WBS4 (space group P21), (001) facet, atoms: as cut, against: water by HSE06, as a correction to r²SCAN+rVV10 => surface ionization potential from the HSE06 hybrid functional 5.94 eV, surface HSE06 electron affinity 3.49 eV